r2SCAN+rVV10 predicts that InSbO3 (space group R3m) has a unit cell volume (hexagonal axes, 15 atoms) of 232.9 Å³.
DFT (r2SCAN) predicts that SrSbAsO6 (space group P312) has a unit cell volume of 121.6 Å³, a number of formula units Z of 1 and a volume per atom of 13.51 Å³.
DFT (r2SCAN) predicts that Ac2Mn2O3Se2 (space group I4/mmm) has a unit cell volume of 343.3 Å³ and a number of formula units Z of 2.
rev-vdW-DF2 gives Sn2SeS (space group P21/m) a unit cell volume of 208.1 Å³ and a number of formula units Z of 2.
DFT (PBE) gives Mn5PtSn2 (space group P4/mmm) a unit cell volume of 120.6 Å³ and a number of atoms in the cell of 8.
DFT (r2SCAN) predicts that CaGeF6 (space group Fm-3m) has a unit cell volume (32 atoms) of 531.0 Å³.
SevenNet-0 (machine-learned potential) gives TaNb2VO10 (space group Pm) a unit cell volume (Z = 1) of 193.9 Å³.
DFT (PBEsol) predicts that ZrNi2As2 (space group P-3m1) has a unit cell volume of 78.62 Å³ and a number of formula units Z of 1.
MS0 predicts that Ca2LaGaN (space group P4/mmm) has a unit cell volume (Z = 1) of 120.3 Å³ and a volume per atom of 24.06 Å³.
SevenNet-0 (machine-learned potential) predicts that YNbO4 (space group Imm2) has a unit cell volume (12 atoms) of 273.2 Å³.
DFT (PBEsol) predicts that Cr3S4 (space group C2/m) (remark: not the ground state) has a unit cell volume of 207.4 Å³ and a number of atoms in the cell of 14.
DFT (PBEsol) predicts that BaCaPd4Zn4 (space group Cmmm) has a unit cell volume of 388.2 Å³ and a number of formula units Z of 2.
rev-vdW-DF2 predicts that Pt3TeSe5 (space group R3) has a unit cell volume (hexagonal axes, 27 atoms) of 577.4 Å³.
DFT (r2SCAN) gives Mn4CdZn2Al (space group I4/mmm) a unit cell volume of 244.6 Å³, a number of formula units Z of 2 and a volume per atom of 15.29 Å³.
DFT (r2SCAN) gives CaThH4 (space group P4/mmm) a unit cell volume (6 atoms) of 79.74 Å³.
DFT (r2SCAN) predicts that GdTi3H8 (space group Pm-3m) has a unit cell volume of 101.8 Å³, a number of formula units Z of 1 and a volume per atom of 8.480 Å³.